According to DFT (r2SCAN), Au<sub>2</sub>BiP<sub>2</sub> [Cmcm, no. 63] has an electric field gradient (EFG) V<sub>zz</sub> at bismuth nuclei of 13.6 ×10²¹ V/m², an asymmetry parameter of the electric field gradient at Bi of 0.85, a magnitude of e²qQ/h at the Bi site of 139 MHz, a highest Bi NQR frequency of 21.7 MHz, an electric field gradient (EFG) V<sub>zz</sub> at phosphorus nuclei of -5.78 ×10²¹ V/m² and an asymmetry parameter of the electric field gradient at P of 0.53.

According to DFT (r2SCAN), K<sub>2</sub>ZnSi<sub>4</sub>O<sub>10</sub> [P2<sub>1</sub>2<sub>1</sub>2<sub>1</sub>, no. 19] has an electric field gradient (EFG) V<sub>zz</sub> at zinc nuclei of 2.95 ×10²¹ V/m², an asymmetry parameter of the electric field gradient at Zn of 0.25, a magnitude of e²qQ/h at the Zn site of 8.69 MHz and a highest Zn NQR frequency of 2.58 MHz.

At the DFT (r2SCAN) level, Sr2ZnIn2 [C2/m] shows an electric field gradient (EFG) V<sub>zz</sub> at zinc nuclei of 3.92 ×10²¹ V/m², an asymmetry parameter of the electric field gradient at Zn of 0.07, a magnitude of e²qQ/h at the Zn site of 11.6 MHz and a highest Zn NQR frequency of 3.47 MHz.

According to DFT (r2SCAN), bismuth tantalate (BiTaO<sub>4</sub>) [C2/c, no. 15] has an electric field gradient (EFG) V<sub>zz</sub> at bismuth nuclei of 28.4 ×10²¹ V/m², an asymmetry parameter of the electric field gradient at Bi of 0.09, a magnitude of e²qQ/h at the Bi site of 290 MHz, a highest Bi NQR frequency of 48.3 MHz, an electric field gradient (EFG) V<sub>zz</sub> at tantalum nuclei of 17.0 ×10²¹ V/m² and an asymmetry parameter of the electric field gradient at Ta of 0.10.

At the DFT (r2SCAN) level, ZrRuB4 [Cmmm] shows an electric field gradient (EFG) V<sub>zz</sub> at zirconium nuclei of 1.91 ×10²¹ V/m², an asymmetry parameter of the electric field gradient at Zr of 0.39, a magnitude of e²qQ/h at the Zr site of 8.12 MHz, a highest Zr NQR frequency of 2.37 MHz, an electric field gradient (EFG) V<sub>zz</sub> at ruthenium nuclei of 0.70 ×10²¹ V/m² and an asymmetry parameter of the electric field gradient at Ru of 0.12.

At the r2SCAN+rVV10 level, K<sub>2</sub>LiUSe<sub>4</sub> [P2/m, no. 10] shows an electric field gradient (EFG) V<sub>zz</sub> at lithium nuclei of 0.02 ×10²¹ V/m², an asymmetry parameter of the electric field gradient at Li of 0.49, a magnitude of e²qQ/h at the Li site of 0.020 MHz and a highest Li NQR frequency of 0.010 MHz.

According to r2SCAN+rVV10, ordered K<sub>0.5</sub>Li<sub>0.5</sub>HgCl<sub>3</sub> [R-3, no. 148] has an electric field gradient (EFG) V<sub>zz</sub> at potassium nuclei of -1.15 ×10²¹ V/m², an asymmetry parameter of the electric field gradient at K of 0.00, a magnitude of e²qQ/h at the K site of 1.68 MHz, a highest K NQR frequency of 0.841 MHz, an electric field gradient (EFG) V<sub>zz</sub> at lithium nuclei of -0.01 ×10²¹ V/m² and an asymmetry parameter of the electric field gradient at Li of 0.00.

At the DFT (r2SCAN) level, Y3Pd2Zn3 [P-62m] shows an electric field gradient (EFG) V<sub>zz</sub> at yttrium nuclei of 5.39 ×10²¹ V/m², an asymmetry parameter of the electric field gradient at Y of 0.51, an electric field gradient (EFG) V<sub>zz</sub> at palladium nuclei of 13.7 ×10²¹ V/m², an asymmetry parameter of the electric field gradient at Pd of 0.00, a magnitude of e²qQ/h at the Pd site of 218 MHz and a highest Pd NQR frequency of 65.5 MHz.